At the r²SCAN+rVV10 level, Li3Lu2Cl9 (P1) shows a total spin moment of 0.00 μB/formula unit.
At the DFT-r2SCAN level, cubic AlFeNiTa (F-43m) shows a total spin moment of 2.0 μB/formula unit.
According to DFT-r2SCAN, triclinic Au2F3Ta (P1) has a total spin moment of 0.00 μB/formula unit.
At the r²SCAN+rVV10 level, tetragonal LuReZnZr (P4mm) shows a total spin moment of 0.00 μB/formula unit.
At the DFT-PBEsol level, Cs3Nb8O12 (I4mm) shows a total spin moment of 0.00 μB/formula unit.
According to DFT-r2SCAN, orthorhombic InN2OSc4Sr (Cmcm) (remark: the magnetic order is undecided) has a total spin moment of 0.67 μB/formula unit.
According to DFT-r2SCAN, cubic HgNi4Y (F-43m) (remark: the magnetic order is undecided) has a total spin moment of 0.70 μB/formula unit.
According to DFT-r2SCAN, KTi2Ta4Bi2 (I4/mmm) has a total spin moment of 0.00 μB/formula unit.